DFT results

crystal	symmetry	method	result
rhombohedral BaZrF6	R-3m, No. 166	r2SCAN	cell volume V (hexagonal axes) 372.5 Å³; number of atoms in the cell 24
trigonal Fe2Co	P-3m1, No. 164	MEAM (force field)	volume of the conventional unit cell (3 atoms) 34.72 Å³
Be2Hg4TeSe5	Cm	HSE06	volume of the unit cell 609.9 Å³; number of formula units Z 2
Ta4WC5	C2/m	PBEsol	volume of the unit cell 216.4 Å³; number of formula units Z 2
YbIn3	Pm-3m	BEEF-vdW	conventional cell volume (Z = 1) 105.0 Å³
hexagonal AuAl	P6/mmm, No. 191	r2SCAN	unit cell volume 115.5 Å³; number of formula units Z 3
orthorhombic MgHgSeTe	Pmm2, No. 25	LAK	unit cell volume (4 atoms) 129.8 Å³
cubic WCd12	Im-3, No. 204	r2SCAN	unit cell volume 561.0 Å³; number of atoms in the cell 26
CaMnO3	I4/mcm	r2SCAN+U	cell volume V (20 atoms) 206.0 Å³
triclinic AgInBr2I2	P1, No. 1	r2SCAN	conventional cell volume (Z = 1) 237.4 Å³
tetragonal CsNb16Si4Te8Se8	P4/m, No. 83	r2SCAN+rVV10	unit cell volume (37 atoms) 946.5 Å³; volume per atom 25.58 Å³
CaAu4ZnIn	I-4m2	HSE06	conventional cell volume 275.1 Å³; number of atoms in the cell 14
Mg2Cd4S2Te3Se	C2	PET-OMat-S (machine-learned potential)	unit-cell volume (Z = 2) 604.7 Å³; volume per atom 25.20 Å³
CdS	R3m	r2SCAN	volume of the unit cell (hexagonal axes, Z = 15) 761.9 Å³
orthorhombic IBr	Cmcm, No. 63	HSE06+D3(BJ)	unit cell volume (8 atoms) 285.3 Å³
rhombohedral ScCoF6	R-3, No. 148	r2SCAN	conventional cell volume (hexagonal axes) 316.6 Å³; number of formula units Z 3